{"formula": "ZrNbFe4", "sg": "F-43m", "xc": "DFT-r2SCAN", "logarithmic volume derivative of the magnetic moment": 1.31, "bulk modulus B [GPa]": 151}
{"formula": "TmKS2", "sg": "R-3m, no. 166", "case": "positive charge carriers (holes)", "xc": "r2SCAN with spin–orbit coupling", "peak τ-scaled power factor σS²/τ at 300 K under the constraint abs(S) ≥ 100 μV K⁻¹ [×10¹⁰ W/(m K² s)]": 8.2}
{"formula": "Bi3In2Sr2", "sg": "C2/m, no. 12", "xc": "r2SCAN+rVV10", "theoretical density [g/cm³]": 7.10}
{"formula": "W2O11P2", "sg": "Pnma, no. 62", "case": "hydrogen at an interstitial site (H_i)", "xc": "r2SCAN with HSE06 band edges", "remark": "further charges may be stable", "PL FWHM (300 K, hole capture, initial charge 0) [eV]": 0.64}
{"formula": "Zn2Au8Cu", "sg": "C2/m, no. 12", "xc": "DFT-r2SCAN", "magnitude of C_Q(Zn) [MHz]": 5.61, "highest nuclear quadrupole resonance frequency of zinc [MHz]": 1.60}
{"formula": "Gd2CF2", "sg": "P-3m1", "xc": "DFT-HSE06", "electronic dielectric constant": 5.92, "refractive index": 2.43, "birefringence Δn": 0.590, "sub-bandgap reflectance": 0.174, "α_e [Å³ per formula unit]": 11.5}
{"formula": "CuIn2O4", "sg": "P4/ncc, no. 130", "case": "on the lattice of Bi2CuO4", "xc": "HISS", "net spin moment [μB per atom]": 0.14}
{"formula": "In5AuY", "sg": "P4/mmm, no. 123", "xc": "DFT-r2SCAN", "interband ε_2 at 3 eV": 15, "interband ε_2 at 5 eV": 4.0}
{"formula": "MnCuSrSe3", "sg": "P2_1/m, no. 11", "xc": "HSEsol", "maximum spin magnetic moment on a single atom [μ_B]": 4.306}
{"formula": "FeMnK2Cl6", "sg": "I4/m, no. 87", "xc": "r2SCAN+U", "volume [Å^3/atom]": 24.6}
{"formula": "AlLiCs2Sb2", "sg": "Ibam, no. 72", "xc": "r2SCAN+rVV10", "m_h* along a [m₀]": 0.74, "effective hole mass along the crystallographic c axis [m₀]": 1.2, "m_h* along b [m₀]": 8.9}
{"formula": "cubic Sc2O3", "sg": "Ia-3, no. 206", "case": "nitrogen–vacancy complex (NO–VO)", "xc": "PBE0", "binding energy E_b ((N_O–V_O)•••• from N_O•• + V_O••, > 0 is attractive) [eV]": -0.53, "binding energy E_b ((N_O–V_O)•• from N_O× + V_O••, > 0 is attractive) [eV]": 0.29, "binding energy E_b ((N_O–V_O)• from N_O′ + V_O••, > 0 is attractive) [eV]": 0.85, "binding energy E_b ((N_O–V_O)× from N_O′ + V_O•, > 0 is attractive) [eV]": 0.41, "binding energy E_b ((N_O–V_O)′ from N_O′ + V_O×, > 0 is attractive) [eV]": 0.07}
{"formula": "C13H14BrCuN3O6", "sg": "P-1, no. 2", "xc": "r2SCAN+rVV10", "volume [Å^3/atom]": 9.7}
{"formula": "TiZr2ScO", "sg": "P4/mmm, no. 123", "xc": "DFT-r2SCAN", "interband ε_2 at 0.5 eV": 69, "interband ε_2 at 0.75 eV": 56, "interband ε_2 at 1 eV": 39, "interband ε_2 at 1.25 eV": 29, "interband ε_2 at 1.5 eV": 25, "interband ε_2 at 2 eV": 19}
{"formula": "Nd4O4Se3", "sg": "Amm2, no. 38", "case": "at 600 K", "xc": "DFT-r2SCAN", "lattice thermal conductivity κ_L [W/m·K]": 2.6, "isotopically pure lattice thermal conductivity [W/m·K]": 2.6, "phonon thermal conductivity for a grain size of 100 nm [W/m·K]": 2.1, "lattice thermal diffusivity [mm²/s]": 1.3, "isochoric heat capacity per unit volume [MJ/(m³ K)]": 1.99, "specific-heat-weighted anharmonic phonon linewidth in percent of frequency": 3.1}
{"formula": "CuLa3SiS7", "sg": "P6_3, no. 173", "case": "lanthanum vacancy (VLa), in the growth that favours it most", "xc": "r2SCAN with HSE06 band edges", "remark": "further charges may be stable", "E_form at the VBM (q = +3) [eV]": 2.07, "E_form at the VBM (q = +1) [eV]": 2.03, "E_form at the VBM (q = -1) [eV]": 3.90, "E_form at the VBM (q = -2) [eV]": 4.17, "E_form at the VBM (q = -3) [eV]": 5.58}